compound, space group, theory, result
Al, Fm-3m, EAM (force field), volume of the conventional unit cell 66.43 Å³; number of atoms in the cell 4
zinc-blende BeSe, F-43m, PET-MAD-S 1.6 (machine-learned potential), volume of the conventional unit cell (Z = 4) 137.7 Å³
perovskite BaSnO3, -, r2SCAN, volume of the conventional unit cell 70.52 Å³; number of atoms in the cell 5
ScSi2NbO8, I-4m2, LDA, volume of the conventional unit cell 242.7 Å³; number of formula units Z 2
TaNbSi3C5, "P3m1, No. 156", PET-OMat-S (machine-learned potential), volume of the conventional unit cell 120.6 Å³; number of formula units Z 1
Nb2Ni5Pd, P21/m, r2SCAN, volume of the conventional unit cell (48 atoms) 607.7 Å³; volume per atom 12.66 Å³
Rb2HgSnTe4, I-42m, PET-OMAD-S (machine-learned potential), volume of the conventional unit cell 713.0 Å³; number of formula units Z 2; volume per atom 44.56 Å³
YMgSn, Pnma, r2SCAN, volume of the conventional unit cell (Z = 4) 304.7 Å³; volume per atom 25.39 Å³